[AM05] SnInNi2Co2Sb2 (Pmm2, no. 25) (remark: doubtful: it includes the strain energy of another functional's geometry): formation energy per atom = -0.16 eV per atom
[r2SCAN meta-GGA] ZrCrCo (Amm2): formation energy per atom = -0.03 eV per atom
[r²SCAN+rVV10] RbCuCrTe2S (P21/m): formation energy per atom = -0.72 eV per atom
[r2SCAN meta-GGA] TlAgCeF6 (thallium silver cerium fluoride) (P-31c, no. 163): formation energy per atom = -2.85 eV per atom
[r²SCAN+SOC] Mo2GaC (molybdenum gallium carbide) (R3m, no. 160): formation energy per atom = -0.15 eV per atom
[r²SCAN+rVV10] HgW2Se4 (mercury tungsten selenide) (P-3m1, no. 164): formation energy per atom = -0.51 eV per atom
[r²SCAN+U] Ni0.75Zn0.25TiO3 (R-3, no. 148), disordered solid solution: formation energy per atom = -2.53 eV per atom
[DFT (PBEsol)] Ti5Sb (titanium antimonide) (Cmmm, no. 65): formation energy per atom = -0.26 eV per atom
[OFR2] Ga2InP2Sb (Cm, no. 8) (remark: doubtful: it includes the strain energy of another functional's geometry): formation energy per atom = -0.22 eV per atom
[SOGGA] Ni4AuCuSn2 intermetallic (Amm2, no. 38): formation energy per atom = -0.18 eV per atom
[r²SCANh] Ba7Cu16CrO16 (I-42m): formation energy per atom = -1.43 eV per atom
[PET-OMat-S (machine-learned potential)] SnPb2SiP4 (I-4, no. 82): formation energy per atom = 0.05 eV per atom